According to strained cells' levels (r2SCAN, without spin-orbit coupling), NaLi2Bi (Fm-3m) (temperature: 300, bands: hse06, carriers: electrons, doping: 19) has an electrons' deformation potential of 1.7 eV.
At the strained cells' levels (r2SCAN, without spin-orbit coupling) level, CaCdZnSb2 (P3m1) (temperature: 300, bands: hse06, carriers: electrons, doping: 19) shows an electrons' deformation potential of 5.9 eV.
At the strained cells' levels (r2SCAN, without spin-orbit coupling) level, AgBeAuSiTe4 (I-4) (temperature: 600, bands: hse06, carriers: electrons, doping: 19) shows an electrons' deformation potential of 4.1 eV.
At the strained cells' levels (r2SCAN, without spin-orbit coupling) level, BiScO3 (C2/c) shows an electrons' deformation potential of 2.3 eV.
At the strained cells' levels (r2SCAN, without spin-orbit coupling) level, Mg2TeSe (R3m) shows an electrons' deformation potential of 2.3 eV.